DFT results

formula & space group & system & theory & Np Mössbauer shift δ (w.r.t. NpAl$_{2}$) [mm/s] \\
\hline
cubic Np$_{3}$TlK$_{4}$O$_{12}$ & Im-3m & 237Np Mössbauer effect & DFT-r2SCAN & -58 \\
Rb2MnNp2S6 & C2/m & 237Np Mössbauer spectrum & r2SCAN+rVV10 & -5 \\
orthorhombic NpLiRbO$_{3}$ & Cmcm & 237Np Mössbauer effect & DFT-r2SCAN & -7 \\
monoclinic NpNa$_{3}$Br$_{6}$ & P2$_{1}$/c & 237Np Mössbauer effect & DFT-r2SCAN & 29 \\